DFT results

With DFT (r2SCAN), we obtain for La2TaIr4Ge3 (P-4m2) a plasma frequency of 2.20 eV, a rms Fermi velocity of 2.31 ×10⁵ m/s, a resistivity times mean free path of 29.3 ×10⁻¹⁶ Ω m², a lowest plasma frequency of 1.10 eV, a highest plasma frequency of 2.58 eV and a resistivity times mean free path along best axis of 22.5 ×10⁻¹⁶ Ω m².
Calculations on Mn3FeAs4 (P2/m) with DFT (r2SCAN) yield a plasma frequency of 4.68 eV, a rms Fermi velocity of 5.75 ×10⁵ m/s, a resistivity times mean free path of 15.4 ×10⁻¹⁶ Ω m², a lowest plasma frequency of 4.62 eV, a highest plasma frequency of 4.74 eV and a resistivity times mean free path along best axis of 14.6 ×10⁻¹⁶ Ω m².
With DFT (r2SCAN), we obtain for Ti2BiN (P6_3/mmc) a plasma frequency of 5.10 eV, a rms Fermi velocity of 5.89 ×10⁵ m/s, a resistivity times mean free path of 11.7 ×10⁻¹⁶ Ω m², a lowest plasma frequency of 4.42 eV, a highest plasma frequency of 5.41 eV and a resistivity times mean free path along best axis of 10.4 ×10⁻¹⁶ Ω m².
With DFT (r2SCAN), we obtain for TaVGe (P-62m) a plasma frequency of 1.76 eV, a rms Fermi velocity of 3.00 ×10⁵ m/s, a resistivity times mean free path of 50.8 ×10⁻¹⁶ Ω m², a lowest plasma frequency of 1.70 eV, a highest plasma frequency of 1.87 eV and a resistivity times mean free path along best axis of 48.4 ×10⁻¹⁶ Ω m².
With DFT (r2SCAN), we obtain for Pd4Pt5Ag2 (C2/m) a plasma frequency of 4.29 eV, a rms Fermi velocity of 3.15 ×10⁵ m/s, a resistivity times mean free path of 9.71 ×10⁻¹⁶ Ω m², a lowest plasma frequency of 2.93 eV, a highest plasma frequency of 5.90 eV and a resistivity times mean free path along best axis of 5.72 ×10⁻¹⁶ Ω m².
Calculations on Ti4InSiN2 (P-6m2) with DFT (r2SCAN) yield a plasma frequency of 3.92 eV, a rms Fermi velocity of 3.80 ×10⁵ m/s, a resistivity times mean free path of 14.2 ×10⁻¹⁶ Ω m², a lowest plasma frequency of 2.73 eV, a highest plasma frequency of 4.40 eV and a resistivity times mean free path along best axis of 11.8 ×10⁻¹⁶ Ω m².
With DFT (r2SCAN), we obtain for Y2Fe2Rh2IrB4 (Fmmm) a plasma frequency of 2.58 eV, a rms Fermi velocity of 2.88 ×10⁵ m/s, a resistivity times mean free path of 23.2 ×10⁻¹⁶ Ω m², a lowest plasma frequency of 2.35 eV, a highest plasma frequency of 2.89 eV and a resistivity times mean free path along best axis of 20.2 ×10⁻¹⁶ Ω m².
Calculations on Cu2ZnSnTe3Se (Cm) with r²SCAN+rVV10 yield a plasma frequency of 0.39 eV, a rms Fermi velocity of 2.77 ×10⁵ m/s, a resistivity times mean free path of 980 ×10⁻¹⁶ Ω m², a lowest plasma frequency of 0.35 eV, a highest plasma frequency of 0.47 eV and a resistivity times mean free path along best axis of 685 ×10⁻¹⁶ Ω m².
Calculations on V6MnFe (P4/mmm) with DFT (r2SCAN) yield a plasma frequency of 5.26 eV, a rms Fermi velocity of 4.18 ×10⁵ m/s, a resistivity times mean free path of 7.91 ×10⁻¹⁶ Ω m², a lowest plasma frequency of 5.20 eV, a highest plasma frequency of 5.37 eV and a resistivity times mean free path along best axis of 7.91 ×10⁻¹⁶ Ω m².
Calculations on Mo3N2 (R-3m) with DFT (r2SCAN) yield a plasma frequency of 5.68 eV, a rms Fermi velocity of 5.26 ×10⁵ m/s, a resistivity times mean free path of 8.53 ×10⁻¹⁶ Ω m², a lowest plasma frequency of 4.48 eV, a highest plasma frequency of 6.20 eV and a resistivity times mean free path along best axis of 7.47 ×10⁻¹⁶ Ω m².
With DFT (r2SCAN), we obtain for CuAl (Pm-3m) a plasma frequency of 7.30 eV, a rms Fermi velocity of 9.93 ×10⁵ m/s and a resistivity times mean free path of 9.95 ×10⁻¹⁶ Ω m².
With DFT (r2SCAN), we obtain for CoAl12 (Im-3) a plasma frequency of 6.08 eV, a rms Fermi velocity of 7.63 ×10⁵ m/s and a resistivity times mean free path of 11.2 ×10⁻¹⁶ Ω m².